First-principles data

According to r2SCAN meta-GGA, Ag₂GaBS₄ [I-4, no. 82] (remark: signs depend on the cell's orientation) has an ions' part of the Pockels coefficient (r41) of -1.18 pm/V, an ions' part of the Pockels coefficient (r63) of -0.79 pm/V, an ions' part of the Pockels coefficient (r51) of -0.04 pm/V and an ions' part of the Pockels coefficient (r13) of -0.04 pm/V. According to r²SCAN and r²SCAN+rVV10, RbAs [P2₁2₁2₁, no. 19] (remark: signs depend on the cell's orientation) has an ions' part of the Pockels coefficient (r41) of 0.39 pm/V, an ions' part of the Pockels coefficient (r52) of 0.61 pm/V and an ions' part of the Pockels coefficient (r63) of -0.20 pm/V. According to r²SCAN and r²SCAN+rVV10, MgHg₂Se₂S [Cmc2₁, no. 36] (remark: signs depend on the cell's orientation) has an ions' part of the Pockels coefficient (r33) of -8.17 pm/V, an ions' part of the Pockels coefficient (r23) of 3.55 pm/V, an ions' part of the Pockels coefficient (r42) of 2.54 pm/V, an ions' part of the Pockels coefficient (r13) of 2.47 pm/V and an ions' part of the Pockels coefficient (r51) of 1.63 pm/V.